Simulation summary

Task: estimate the RPBE energies in a Boltzmann average over cells with 0 to 3 CO result for Ni3Zn/Co/Ni(111) (ε = +2%, T = 210 °C).
Answer: CO coverage 0.49 ML